Computed values

1. Rb2Zn3AcF12 in R-3m: r2SCAN meta-GGA volume 15.3 Å^3/atom